When electrons in Nb5Ga13 [Cmmm] is calculated with HSE06 + spin-orbit coupling, the Seebeck coefficient at 300 K (doping 1e+18 per cm³) is 9 μV/K, the Seebeck coefficient at 300 K (doping 1e+19 per cm³) is 9 μV/K and the Seebeck coefficient at 300 K (doping 1e+20 per cm³) is 9 μV/K.

We ran HSE06 hybrid DFT on wolframite indium tantalate and found that its computed band gap is 5.3 eV.

We ran r²SCAN+rVV10 on β-tellurium trioxide and found that its shear modulus is 117 GPa and its Young's modulus is 265 GPa.

When Cu5SnAs [P4/mmm] is calculated with r2SCAN meta-GGA, the mean interband ε2 from 800 to 2500 nm is 28.

When CdHfZn [I4mm, #107] is calculated with PET-OMat-S (machine-learned potential), the lowest optical phonon at the zone centre (negative if imaginary) is 87.71 cm⁻¹.

We ran r2SCAN meta-GGA on FeCoSn4 [I422, #97] and found that its elongation of the equilibrium shape is 1, its flatness of the equilibrium shape is 1.022, its share of the equilibrium shape on its main form of face is 37 %, its mean surface energy of the equilibrium shape is 0.63 J/m², its formation energy of a 5 nm particle is 0.236 eV per atom and its sphericity of the equilibrium shape is 0.94.

We ran r²SCAN+rVV10 with HSE06 band edges on the point defect F_{O} in α-molybdic oxide (4c site (0.09, 0.25, 0.52), in equilibrium with the host's decomposition products) (remark: further charges may be stable) and found that its formation energy with Fermi level at valence band top (charge +1) is -1.99 eV.

When Cs2YAgAt6 [Fm-3m, #225] is calculated with r²SCAN+rVV10, the field gradient Vzz (Cs) is 0.00 ×10²¹ V/m², the field gradient Vzz (Y) is 0.00 ×10²¹ V/m², the field gradient Vzz (Ag) is 0.00 ×10²¹ V/m², the field gradient Vzz (At) is 50.9 ×10²¹ V/m² and the field gradient's asymmetry (At) is 0.00.

We ran r²SCAN+rVV10 on a film of PdCoO2 (0001) [R-3m] on Ni2Si (001) [Pnma] and found that its work of separation is 5.14 J/m², its shortest distance across is 2.26 Å and its contact potential is -0.444 eV.

We ran r2SCAN meta-GGA on iodide sodalite (Na4Al3Si3O12I) and found that its shear modulus is 30.7 GPa, its Young's modulus is 78.9 GPa, its Poisson ratio is 0.28, its density is 2.62 g/cm³, its hydrostatic bulk modulus is 60.9 GPa and its universal anisotropy index is 0.19.

When RbSeO2F [P2_1/m, #11] is calculated with SevenNet-0 (machine-learned potential), the energy of formation is -1.6 eV per atom.

When Co2UN2 [C2/c, #15] is calculated with r2SCAN meta-GGA, the volume is 12 Å³ per atom.